At the r²SCAN+rVV10 level, La5Se5S2 (space group C2/m, no. 12) shows a ratio of absorption cross-section to particle volume for a small sphere suspended in water at wavelengths of 400 to 700 nm of 2.1 μm²/μm³ and a ratio of absorption cross-section to particle volume for a small sphere suspended in water at wavelengths of 700 to 1350 nm of 3.9 μm²/μm³. At the r2SCAN level, Na2SrSeS (space group P-3m1, no. 164) ((2+2) SL) shows an orientationally averaged effective hole mass (harmonic average) of 0.817 m_0. According to r2SCAN, tin-119 Mössbauer spectra of Sr2Ir4SnSb3 (space group P-4m2, no. 115) has an isomeric shift of Sn referred to CaSnO3 or SnO2 of 1.59 mm/s, a quadrupole splitting (QS) at the Sn site of 0.99 mm/s, a Vzz(Sn) of -11.9 ×10²¹ V/m² and a Sn quadrupolar asymmetry parameter ηQ of 0.00. According to r2SCAN, HfPt9In2 (space group P4/mmm, no. 123) has a density of states at the Fermi level with spin-orbit coupling of 0.53 per eV per atom. At the r2SCAN level, zirconium disilicide (space group Cmmm, no. 65) shows a 450 nm reflectance of 52 %, a 550 nm reflectance of 52 %, a 633 nm reflectance of 55 % and a 650 nm reflectance of 56 %. According to SOGGA, Ti4CN2 (space group I-4m2, no. 119) has an average volume per atom of 10.7 Å^3/atom. According to HSE06, Ba8Bi16O47S (space group Cm, no. 8) has a bandgap calculated with spin–orbit coupling (SOC) of 2.19 eV. At the r²SCAN with HSE06's shift level, amorphous Ge–Te (43 at.% Ge and 57 at.% Te) (remark: a learned potential made the glass) shows a real part of the refractive index at 1550 nm of 4.724. According to r²SCAN+U, BaCrF6 (space group C2/m, no. 12) has a mass per unit volume of 4.53 g/cm³. According to r2SCAN, NiSiP (space group P213) has a total magnetic moment per atom of 0.00 Bohr magnetons per atom. According to r²SCAN with independent particles and G0W0's gap, where absorption reaches 1 per μm, Sr2TmNbO6 (space group Imm2, no. 44) (gap: G0W0, wavelength: 193, thickness: 500) (remark: 0.34 eV above the gap) has a threshold energy hν for an absorption coefficient of 1 per micron of 5.48 eV. According to r2SCAN, CuScSnSe3 (space group C2/m, no. 12) has an average volume per atom of 22.5 Å^3/atom.